Simulation summary

According to DFT (PBEsol), Co2WGe3 (P-4m2) (on the lattice of Co2WSi3) has a theoretical band-gap energy of 0.00 eV.
At the DFT (r2SCAN) level, CoGaB (Cmmm) shows a theoretical band-gap energy of 0.00 eV.
At the DFT (r2SCAN) level, Sc3ZrP4 (Cmmm) shows a theoretical band-gap energy of 0.00 eV.
At the DFT (r2SCAN) level, Cd6Te5Se (P31m) shows a theoretical band-gap energy of 1.11 eV.